DFT results

Formula  Symmetry  Method  Average volume per atom [Å^3/atom]
MnGa  Pmma  r2SCAN  14.2